First-principles data

r2SCAN predicts that Zr3Ir (I-42m) has a mass per unit volume of 9.30 g cm⁻³, an energy above the convex hull of competing phases of 1 meV/atom, an atomization energy per atom of 6.62 eV/atom and a density of states at the Fermi level of 1.00 per eV per atom.
r2SCAN+rVV10 gives reedmergnerite (NaSi3BO8) a mass per unit volume of 2.78 g cm⁻³, an energy above the convex hull of competing phases of 6 meV/atom and an atomization energy per atom of 6.33 eV/atom. Experiment gives it a density of 2.78 g/cm³ (reedmergnerite).